{"formula": "K2VO2(PO4)", "sg": "Cc", "xc": "DFT (PBEsol)", "unit cell volume [Å³]": 668.8, "number of atoms in the cell": 40}
{"formula": "Co2WAl3", "sg": "P-4m2", "xc": "DFT (PBEsol)", "cell volume (6 atoms) [Å³]": 89.12}
{"formula": "Sc3BiTe5Se", "sg": "P21/m", "xc": "MACE-MPA-0 (machine-learned potential)", "unit cell volume [Å³]": 623.2, "number of atoms in the cell": 20}
{"formula": "SiSSe", "sg": "P2221", "xc": "MACE-MPA-0+D3(BJ) (machine-learned potential)", "unit cell volume (6 atoms) [Å³]": 139.6}
{"formula": "Fe4Pt2Pd2Ni", "sg": "C2/m", "xc": "DFT (PBEsol)", "volume of the conventional unit cell [Å³]": 234.3, "number of atoms in the cell": 18}
{"formula": "RbFeF5", "sg": "Immm", "xc": "r²SCAN+U", "unit cell volume [Å³]": 213.1, "number of atoms in the cell": 14}
{"formula": "Ca2ZnNi2", "sg": "Immm", "xc": "DFT (LDA)", "volume of the unit cell (Z = 2) [Å³]": 176.1, "volume per atom [Å³]": 17.61}
{"formula": "Li3BeZn2As3", "sg": "P3m1", "xc": "DFT (r2SCAN)", "conventional cell volume (9 atoms) [Å³]": 146.1, "volume per atom [Å³]": 16.23}